Formula & Space group & Method & Result \\
\hline
Ti$_{5}$Cu$_{8}$Ga$_{3}$ & Pmmm & DFT-r2SCAN & unit cell volume 217.1 Å³; number of atoms in the cell 16; volume per atom 13.57 Å³ \\
MgNiSb$_{2}$F$_{16}$ & P$\bar{1}$ & r2SCAN+rVV10 & unit cell volume (Z = 1) 261.6 Å³; volume per atom 13.08 Å³ \\
NaAg$_{4}$Cl$_{5}$ & P$\bar{1}$ & MACE-MPA-0 (machine-learned potential) & unit cell volume 224.4 Å³; number of formula units Z 1; volume per atom 22.44 Å³ \\
Co$_{2}$AuSi$_{2}$ & P4/mbm & DFT-PBEsol & unit cell volume (Z = 2) 119.8 Å³ \\
CsFeUSe$_{3}$ & Cmcm & r2SCAN+rVV10 & unit cell volume 702.5 Å³; number of formula units Z 4 \\
chalcopyrite LiInS$_{2}$ & - & DFT-HSE06 & unit cell volume (16 atoms) 365.1 Å³ \\
Li$_{5}$Ni & P$\bar{6}$2m & DFT (LDA) & unit cell volume 86.03 Å³; number of formula units Z 1; volume per atom 14.34 Å³ \\
Li$_{2}$PdRhF$_{8}$ & Cmmm & DFT-r2SCAN & unit cell volume 271.0 Å³; number of formula units Z 2 \\
C15 GdFe$_{2}$ & Fd$\bar{3}$m & r2SCAN+D4 & unit cell volume (24 atoms) 398.6 Å³ \\
Ir8FeCo & Cmmm & DFT-PBEsol & unit cell volume (Z = 2) 268.1 Å³; volume per atom 13.40 Å³ \\
LaAgO2 & P2/c & SG4 & unit cell volume (8 atoms) 142.1 Å³ \\
Cu$_{5}$Sn & P2/m & DFT-HSE06 & unit cell volume (6 atoms) 81.61 Å³ \\
TcO$_{2}$ & P2$_{1}$/c & optB86b-vdW & unit cell volume 127.4 Å³; number of formula units Z 4; volume per atom 10.61 Å³ \\
KLaBiTaO$_{6}$ & P4mm & MACE-MPA-0 (machine-learned potential) & unit cell volume 173.0 Å³; number of atoms in the cell 10 \\
modified-fluorite RuO$_{2}$ & - & DFT-r2SCAN & unit cell volume (Z = 4) 114.0 Å³ \\
Ti$_{4}$MoWSe$_{2}$Te$_{10}$ & Cm & rVV10 & unit cell volume 964.3 Å³; number of atoms in the cell 36 \\
N$_{2}$IO$_{6}$Br & P1 & rev-vdW-DF2 & unit cell volume 184.4 Å³; number of formula units Z 1; volume per atom 18.44 Å³ \\
Ca$_{3}$AgP & Pnma & r2SCAN+rVV10 & unit cell volume 547.6 Å³; number of atoms in the cell 20 \\
BiCoMn$_{2}$O$_{6}$ & P2$_{1}$/m & r2SCAN+U+rVV10 & unit cell volume (40 atoms) 436.8 Å³ \\
Cu$_{2}$Mo$_{2}$Te$_{5}$ & P1 & r2SCAN+rVV10 & unit cell volume (Z = 6) 1290 Å³ \\
OsGe2 & C2/m & DFT-r2SCAN & unit cell volume 188.4 Å³; number of atoms in the cell 12; volume per atom 15.70 Å³ \\
SiO2 & P4122 & DFT-r2SCAN & unit cell volume 172.4 Å³; number of formula units Z 4 \\
KMnF$_{4}$ & C2/m & r2SCAN+U+rVV10 & unit cell volume (Z = 2) 175.7 Å³; volume per atom 14.64 Å³ \\
LiTaO$_{2}$ & R$\bar{3}$m & DFT-r2SCAN & unit cell volume (hexagonal axes) 229.9 Å³; number of atoms in the cell 24 \\
Pt$_{5}$ZnBi & P4/mmm & DFT-r2SCAN & unit cell volume 121.5 Å³; number of atoms in the cell 7 \\
Cu2HgTiS4 & I-42m & N12 & unit cell volume (16 atoms) 316.5 Å³ \\
CrB3 & R-3m & DFT (LDA) & unit cell volume (hexagonal axes) 182.5 Å³; number of atoms in the cell 24 \\
Mo9Ni7P6 & P-1 & DFT-r2SCAN & unit cell volume (22 atoms) 276.1 Å³ \\
alpha′-Ag3In & Pm-3m & optB88-vdW & unit cell volume 75.50 Å³; number of atoms in the cell 4 \\
Co$_{5}$Ni$_{2}$In$_{11}$ & F222 & DFT-r2SCAN & unit cell volume 1300 Å³; number of formula units Z 4 \\
SiSn & P$\bar{6}$m2 & DFT-PBEsol & unit cell volume 107.1 Å³; number of atoms in the cell 4; volume per atom 26.78 Å³ \\
Ca$_{3}$Cu$_{2}$Si$_{3}$ & Cmcm & DFT-r2SCAN & unit cell volume 668.5 Å³; number of atoms in the cell 32 \\